r2SCAN+D3(BJ)-ATM run on (1 0 0)-oriented InGa₃Al₂P₆ surface (C2, no. 5), 17.6 Å film finished: specific surface energy = 1.09 J m-2
r2SCAN+rVV10 run on MgPd₃In₄ (Im-3m, no. 229) finished: crystallographic density D_x = 9.24 g/cc, energy relative to the most stable decomposition products = 165 meV atom⁻¹, cohesive energy E_c = 3.62 eV/atom, electronic density of states at the Fermi level N(E_F) = 0.22 per eV per atom
r2SCAN+rVV10 run on monolayer arsenene on PdTe2 finished: unrelaxed interfacial cleavage energy = 0.251 J m-2, interfacial separation d_int = 3.423 Å, work function Φ of the contact = 4.812 eV, vacuum level (VL) shift due to the added sheet = -0.233 eV
r2SCAN run on BaPdAg₂In₄ (R-3m, no. 166) finished: CIELAB lightness L* = 81, a* (CIELAB colour) = 1, b* (CIELAB color) = 4, chroma in the CIE L*a*b* colour space = 4
r2SCAN run on Ba3RuO5 (P4/mmm) finished: net spin moment = 0.00 μB/atom
r2SCAN run on YAgZnGa₂ (I-4m2, no. 119) finished: V/N = 18.8 Å^3/atom
SevenNet-0 (machine-learned potential) run on SrPd₂GaSi (P4/nmm, no. 129) finished: arithmetic mean of the Voigt and Reuss shear moduli = 18.85 GPa, polycrystalline Young's modulus (Hill) = 52.65 GPa, C11 = 107.6 GPa, C12 = 62.24 GPa, C13 = 79.30 GPa, C33 = 114.4 GPa
r2SCAN run on Y2Ni4As3P (P-4m2) finished: ρλ figure of merit along the worst transport axis = 35.2 ×10⁻¹⁶ Ω m²
r2SCAN+rVV10 run on C18H12N2O2 (P-1) finished: C 2p PDOS per atom integrated over occupied states = 2.7, occupied C 2p band centre relative to the VBM = -5.55 eV, H 1s PDOS per atom integrated over occupied states = 0.6, occupied H 1s band centre relative to the VBM = -6.73 eV, O 2p PDOS per atom integrated over occupied states = 4.6, occupied O 2p band centre relative to the VBM = -4.23 eV
r2SCAN run on amorphous Ge21Te58Se21 (remark: a learned potential made the glass) finished: zero-frequency dielectric constant = 20.563
rVV10 run on ZrTiSnTe6 (P3m1) finished: softest optical mode frequency at q = 0 (negative if unstable) = 15.70 cm-1
r2SCAN run on VPd₁₅Sn₄ (P4/mmm, no. 123) finished: modulus of rigidity (G) = 65.3 GPa, Young's modulus = 173 GPa, ν = 0.33, crystallographic density D_x = 11.2 g/cc, K = 169 GPa, universal anisotropy = 0.26
r2SCAN run on PuNiAs (P63/mmc) finished: wavelength of the reflectance dip = 490 nm, reflectance R(λ_dip) = 41 %
r2SCAN shifted to the HSE06 gap run on Ca₃AlTi₂Si₃O₁₄F (P-1, no. 2) finished: photon energy hν at the 1 per micron onset of direct absorption = 4.87 eV, calculated energy difference ΔE (absorption onset minus band gap) = 0.07 eV, photon energy hν at the 10 per micron onset of direct absorption = 5.06 eV, direct absorption coefficient at 589 nm = 0.00 per μm, ideal solar conversion efficiency of a 0.5 micron thick PV cell without phonon-assisted absorption = 0.0 %
r2SCAN run on Ta12O11 (P4/mmm), plane: (0 0 1), along: 1 0 0 finished: ideal shear strength on the (001) plane along the a axis = 31.1 GPa, shear strain at peak stress = 26 %
r2SCAN run on Y3InS6 (Pnnm) finished: V/N = 21.4 Å^3/atom